First-principles data

Within r2SCAN+rVV10, FeSn2(CN)6 [P-3] is found to have an average vibrational frequency of the iron atoms of 360 cm^-1, an average vibrational frequency of the tin atoms of 110 cm^-1, an average vibrational frequency of the carbon atoms of 744 cm^-1 and an average vibrational frequency of the nitrogen atoms of 552 cm^-1.
La(CO3)F [P-62m, No. 189] was studied in r²SCAN, where its E above hull equals 0.0 meV atom⁻¹, its E_coh per atom equals 6.42 eV atom⁻¹ and its density equals 4.84 g/cc.
SrMgN [Cmcm, No. 63] was studied in r2SCAN+rVV10, where its CIE L* equals 43, its a* (CIELAB colour) equals -17, its color parameter b* equals -8 and its chroma in the CIE L*a*b* colour space equals 19.
The (01-15) surface plane of GaAlSbAs [R3m, No. 160] was studied in r2SCAN+rVV10, where its γ_surf equals 0.9 J/m^2.
Within r²SCAN, the 1s core orbital of fluorine in La(CN2)F [Cmcm, No. 63] (reference: LiF, in space group 225) is found to have a BE shift of 1.46 eV, an initial-state component of the XPS chemical shift of 3.10 eV and a core-level shift due to final-state effects of -1.65 eV.
YFe4Ge2 [Pnnm, No. 58] (non-spin-polarized) was studied in r²SCAN, where its density equals 7.94 g/cc, its E_coh per atom equals 4.28 eV atom⁻¹ and its electronic DOS g(E_F) equals 1.554 per eV per atom.
Within r²SCAN, Ta5VPd2 [P-4m2, No. 115] is found to have a density of 14.44 g/cc, an avg. NN distance r_NN of 2.626 Å, a lattice parameter along the a axis of 5.143 Å, a c-axis length of 5.079 Å and an average distance between Pd and its 12 nearest neighbours of 2.863 Å.
Within r2SCAN+rVV10, Fr3P2 [C2/c, No. 15] is found to have a density of states at the Fermi level with spin-orbit coupling of 0.47 per eV per atom.
Within GGA-PBEsol, GaAl2N3 [Immm] (-1.6% uniaxial strain along [010]) is found to have a minimum optical phonon frequency ω_min at the Γ point (imaginary modes negative) of 183.8 cm^-1, an orientation-averaged phonon thermal conductivity at room temperature of 26.71 W/(m K) and an average lattice thermal conductivity of the isotopically pure crystal at room temperature of 26.91 W/(m K).
Hf3TiRh4As4 [P-43m, No. 215] was studied in HSE, where its minimum optical phonon frequency ω_min at the Γ point (imaginary modes negative) equals 115.8 cm^-1.
BSiSbN4 [R3, No. 146] was studied in N12, where its hole effective mass (harmonic mean over directions) equals 1.621 m_e.
Within r²SCAN, V3Cr2Ni [P4/mmm, No. 123] is found to have a mean Cr spin moment together with the spin it induces in its surroundings of 1.77 μB.
Ca3AsP [P2_1/c, No. 14] was studied in r2SCAN + spin-orbit coupling (remark: The undoped crystal's own electrons and holes change the coefficient by 10 μV/K or more up to 10¹⁸ per cm³ at 900 K, and the second set's often at heavier doping and lower temperature too. Those values hang on the gap, and on giving electrons and holes the same relaxation time. r2SCAN usually makes a gap too narrow. HSE06 gives these bands a gap of 1.48 eV), where its intrinsic S(600 K) along the σ_max axis equals 950 μV/K, its intrinsic S(900 K) along the σ_max axis equals 644 μV/K, its intrinsic Seebeck coefficient along the second most conductive axis at 900 K equals 263 μV/K, its S (undoped, third-best conducting axis, 600 K) equals -638 μV/K and its S (undoped, third-best conducting axis, 900 K) equals -500 μV/K.
Within r²SCAN, SrAg2Zn9 [R-3m, No. 166] is found to have a reflectivity (450 nm) of 68 %, a reflectivity (550 nm) of 65 %, a reflectivity (633 nm) of 65 % and a reflectivity (650 nm) of 64 %.
C10H11BrN3O3Re [P-1, No. 2] was studied in r2SCAN+rVV10, where its computed minimum vertical gap between the valence and conduction bands equals 2.71 eV and its bandgap calculated with spin–orbit coupling (SOC) equals 2.57 eV.
Rb2Li2PbO4 [C2/m, No. 12] was studied in MACE-MPA-0 (machine-learned potential), where its enthalpy of formation equals -1.5 eV atom⁻¹.
ilmenite-type NaNbO3 was studied in r²SCAN, where its E above hull equals 0.0 meV atom⁻¹, its E_coh per atom equals 5.95 eV atom⁻¹ and its density equals 4.25 g/cc. When NaNbO3 (orthorhombic, Pbcm) is measured, the density is 4.55 g/cm³.
Within evGW0@r2SCAN, SrLa2RuO6 [R-3, No. 148] (remark: doubtful) is found to have a computed largest energy gap near the Fermi level of 1.846 eV.
Within r²SCAN, Ag3Sn [Pm-3m, No. 221] is found to have a 4d-projected electron count per Ag site in the occupied bands of 9.8, a band center ε_4d − E_F of occupied Ag states of -5.01 eV, a 5s-projected electron count per Sn site in the occupied bands of 1.7, a band center ε_5s − E_F of occupied Sn states of -7.41 eV, a 5p-projected electron count per Sn site in the occupied bands of 3.1 and a band center ε_5p − E_F of occupied Sn states of -3.31 eV.
Within PBEsol+U, GdNiAs [P6_3/mmc, No. 194] is found to have a volume per atom of 18 Å³ per atom.
a-Hf18.6Ta7.6Y7O66.8 was studied in r2SCAN with HSE06's shift (remark: a learned potential made the glass), where its computed Tauc gap equals 5.064 eV and its optical constant n at 633 nm equals 2.070.
Within HSE, Ti2CuAl3 [P6_3/mmc, No. 194] (sheared by +3.6% between the [11-20] and [0001] axes) is found to have a mean density of states in a window of roughly ±0.4 eV centred on E_F of 0.359 states/eV per atom, a spin polarisation of the electronic states near the Fermi level of -33.59 % and a maximum atom-resolved spin moment of 0.824 μB.
Within r2SCAN+rVV10, Ta4WSe10 [Cm, No. 8] is found to have an avg. Bader charge (Ta) of 1.66 e, an avg. Bader charge (W) of 1.07 e and an avg. Bader charge (Se) of -0.77 e.
GaSiP3 [Pnma, No. 62] was studied in r²SCAN, where its real part of the dielectric function at 633 nm equals 23 and its imaginary part of the relative permittivity at 633 nm equals 7.1.